Cs₂AgAuBr₃Cl₃ in Fmm2 was studied in rSCAN (remark: doubtful: it includes the strain energy of another functional's geometry), where its mixing energy relative to Cs₂AgAuCl₆ and Cs₂AgAuBr₆ in the I4/mmm structure equals 3.9 meV/atom.